Computed values

Task: estimate the r2SCAN + SOC result for Pd2VSe6 [C2/m].
Answer: magnetic anisotropy energy density 0.30 MJ/m³, magnetic anisotropy energy (MAE) 0.35 meV per magnetic atom and spin part of the magnetisation 0.10 T

Q: What does r2SCAN + SOC give for hexagonal LaCo2Ge [P63/mmc]?
A: The magnetic anisotropy energy density is -2.18 MJ/m³, the magnetic anisotropy energy (MAE) is -0.52 meV per magnetic atom and the spin part of the magnetisation is 0.42 T.

Q: What does r2SCAN + SOC give for monoclinic Mn(SeO4)2 [C2/m]?
A: The magnetic anisotropy energy density is 0.13 MJ/m³ and the magnetic anisotropy energy (MAE) is 0.12 meV per magnetic atom.

Task: estimate the r2SCAN + SOC result for hexagonal La3Ni2Pt13 [P6/mmm].
Answer: magnetic anisotropy energy density 0.086 MJ/m³ and magnetic anisotropy energy (MAE) 0.087 meV per magnetic atom